Q: What does PBEsol+DMFT give for CoAu₅InSn (Pm, #6)?
A: The electronic heat capacity coefficient is 48.744 mJ/(mol K²).

Q: What does r²SCAN give for AlInNb₂O₈ (Cm, #8)?
A: The isotropically averaged linear thermal expansion coefficient (TEC) at 300 K is 2.780 ×10⁻⁶ K⁻¹, the mean Gruneisen parameter ⟨γ⟩ (300 K) is 0.629, the heat capacity at constant pressure (300 K) is 221.6 J/(mol K) and the entropy S at T = 298.15 K is 216.5 J/(mol K).

Q: What does r²SCAN give for MnGa₂Se₄ (I4̄2m, #121)?
A: The lattice vibrational entropy at 50 K is 34.3 J/(mol K), the lattice vibrational entropy at 100 K is 93.8 J/(mol K), the lattice vibrational entropy at 200 K is 188.3 J/(mol K), the lattice vibrational entropy at 298 K is 252.0 J/(mol K), the lattice vibrational entropy at 600 K is 371.0 J/(mol K) and the lattice vibrational entropy at 1000 K is 459.2 J/(mol K).

Task: estimate the PBEsol+DMFT result for Mn₄Cr₃Ru (Pmmm, #47).
Answer: electronic heat capacity coefficient 64.840 mJ/(mol K²)

Q: What does r²SCAN give for UAmS3 (Pnma)?
A: The crystal binding energy relative to isolated atoms is 5.38 eV atom⁻¹, the DOS at the Fermi level is 0.54 per eV per atom, the unenhanced Sommerfeld coefficient γ is 6.30 mJ/(mol K²), the density is 8.32 g/cc and the SOC-corrected formation energy is -2.056 eV atom⁻¹.

Q: What does r²SCAN give for V₃W₂Mo₃ (Immm, #71)?
A: The energy above hull (E_hull) is 7 meV per atom, the crystal binding energy relative to isolated atoms is 5.97 eV atom⁻¹, the DOS at the Fermi level is 0.51 per eV per atom, the unenhanced Sommerfeld coefficient γ is 9.68 mJ/(mol K²), the density is 11.38 g/cc and the SOC-corrected formation energy is -0.109 eV atom⁻¹.

Task: estimate the PBEsol+DMFT result for Fe₃CoSn₄ (Im3̄m, #229) (remark: not the ground state).
Answer: electronic heat capacity coefficient 70.304 mJ/(mol K²)

Task: estimate the r²SCAN result for Ca2Au2Zn3 (C2/m).
Answer: energy above hull (E_hull) 47 meV per atom, crystal binding energy relative to isolated atoms 2.74 eV atom⁻¹, DOS at the Fermi level 0.41 per eV per atom, unenhanced Sommerfeld coefficient γ 6.79 mJ/(mol K²), density 7.88 g/cc and SOC-corrected formation energy -0.551 eV atom⁻¹

Task: estimate the r²SCAN result for L12 YAl₃.
Answer: lowest ω_opt(Γ) (< 0 if imaginary) 179.2 cm⁻¹, isotropically averaged linear thermal expansion coefficient (TEC) at 300 K 13.27 ×10⁻⁶ K⁻¹, mean Gruneisen parameter ⟨γ⟩ (300 K) 1.639, heat capacity at constant pressure (300 K) 93.40 J/(mol K) and entropy S at T = 298.15 K 106.44 J/(mol K)

Q: What does PBEsol+DMFT give for a (0001) slab of TaNi₃ (about 13 Å thick, with Co for the outermost Ni)?
A: The electronic heat capacity coefficient is 16.692 mJ/(mol K²).

Q: What does r2SCAN+U give for MnAs₂O₆ (P3̄1m, #162)?
A: The lattice vibrational entropy at 50 K is 5.4 J/(mol K), the lattice vibrational entropy at 100 K is 27.0 J/(mol K), the lattice vibrational entropy at 200 K is 81.9 J/(mol K), the lattice vibrational entropy at 298 K is 135.9 J/(mol K), the lattice vibrational entropy at 600 K is 262.8 J/(mol K) and the lattice vibrational entropy at 1000 K is 369.9 J/(mol K).

Q: What does r²SCAN give for CuHf₃N₄ (Pm3̄m, #221)?
A: The isotropically averaged linear thermal expansion coefficient (TEC) at 300 K is 7.558 ×10⁻⁶ K⁻¹, the mean Gruneisen parameter ⟨γ⟩ (300 K) is 2.069, the heat capacity at constant pressure (300 K) is 164.00 J/(mol K) and the entropy S at T = 298.15 K is 187.52 J/(mol K).

Task: estimate the r²SCAN result for Mn₃GaN (Pm3̄m, #221).
Answer: energy above hull (E_hull) 0.0 meV per atom, crystal binding energy relative to isolated atoms 3.87 eV atom⁻¹, DOS at the Fermi level 0.52 per eV per atom, unenhanced Sommerfeld coefficient γ 6.15 mJ/(mol K²) and density 6.48 g/cc

Q: What does r²SCAN give for Ti₄SbAs₂P (P3̄m1, #164)?
A: The energy above hull (E_hull) is 93 meV per atom, the crystal binding energy relative to isolated atoms is 4.75 eV atom⁻¹, the DOS at the Fermi level is 0.60 per eV per atom, the unenhanced Sommerfeld coefficient γ is 11.28 mJ/(mol K²), the density is 5.71 g/cc and the SOC-corrected formation energy is -0.952 eV atom⁻¹.

Task: estimate the PBEsol+DMFT result for RuWO5 (Amm2) (+1.5% biaxial strain in the (100) plane).
Answer: electronic heat capacity coefficient 5.873 mJ/(mol K²)

Task: estimate the r2SCAN+rVV10 result for Li₄Eu₃Bi₄ (Immm, #71).
Answer: energy above hull (E_hull) 0.0 meV per atom, crystal binding energy relative to isolated atoms 3.07 eV atom⁻¹, DOS at the Fermi level 0.34 per eV per atom, unenhanced Sommerfeld coefficient γ 8.9 mJ/(mol K²), density 7.69 g/cc and SOC-corrected formation energy -0.891 eV atom⁻¹